Simulation summary

tetragonal SrIn2Sn2 (No. 139) / r2SCAN / energy of formation -0.3 eV/atom
triclinic Ag3InF8 (No. 1) / r2SCAN / elastic constant (C11) 30.9 GPa / elastic constant (C12) 25.4 GPa / elastic constant (C13) 24.8 GPa / elastic constant (C22) 51.6 GPa / elastic constant (C23) 33.6 GPa / elastic constant (C33) 84.2 GPa
tetragonal Ag4ZnSn (No. 123) / r2SCAN / plasma frequency 7.33 eV / rms Fermi velocity 12.2 ×10⁵ m/s / resistivity times mean free path 11.7 ×10⁻¹⁶ Ω m² / lowest plasma frequency 6.60 eV / highest plasma frequency 7.67 eV / resistivity times mean free path along best axis 10.6 ×10⁻¹⁶ Ω m²
rhombohedral In4P3As(11-20) (No. 160), 4.2 Å film / MACE-MPA-0+D3(BJ) (machine-learned potential) / surface energy 0.7 J/m2
tetragonal SiO2 (silicon dioxide) (No. 122) / AFQMC on cohesion (with the RPA's size correction) / cohesive energy by AFQMC 6.47 eV per atom / share of the cohesive energy that comes from correlation 29 %; vs observed: SiO2 (amorphous): cohesive energy = 1851.5 kJ/mol (298 K, enthalpy of atomisation from thermochemical data)
tetragonal MoRh3Al2 (No. 123) / r2SCAN / lowest optical phonon at the zone centre (negative if imaginary) 117.8 cm⁻¹
trigonal KMg3Al8(0001) (No. 156) / r2SCAN (remark: on the first side of (0001), nearest to Al and Mg) / barrier to splitting gaseous H2 in r2SCAN 0.663 eV / energy of H2's fragments side by side in r2SCAN -0.02 eV / transition-state energy for splitting H2 in r2SCAN 0.66 eV
tetragonal GeBr2 (germanium dibromide) (No. 136), (111) slab / r2SCAN / surface energy 0.1 J/m2
tetragonal AgInGeS4 (No. 82) / r2SCAN / hole mass (in the ab plane) 1.6 m_e / hole mass (along c) 3.8 m_e
tetragonal Nb4N5(110) (No. 87), N termination above Nb / r2SCAN / work function 3.7 eV
beta-As2Te3 (R-3m), +1.6% biaxial strain in the (0001) plane / BEEF-vdW / energy relative to the unstrained cell 3.334 meV/atom / mean in-plane stress, positive in tension 1.091 GPa
Y2MgIr3Si4 (P-4m2) / r2SCAN / width of hyperbolic range 0.00 eV / mean interband ε2 from 800 to 2500 nm 38
LiPbCrCl6 (P-31c) / r²SCAN+U / Curie Weiss temperature -3.1 K
double perovskite Ba2ScTaO6 (Fm-3m), Ba vacancy / r²SCAN with HSE06 band edges (remark: further charges may be stable) / emission width at 300 K (electron capture at charge -1) 0.63 eV
rhombohedral Rh2O3 (rhodium sesquioxide) (No. 167) / r2SCAN / mean longitudinal polar phonon 68 meV
triclinic CsCuS6 (No. 2) / r²SCAN+rVV10 / elastic constant (C24) 0.0 GPa / elastic constant (C25) -0.6 GPa / elastic constant (C26) -0.9 GPa / elastic constant (C34) 1.0 GPa / elastic constant (C35) -1.4 GPa / elastic constant (C36) -1.0 GPa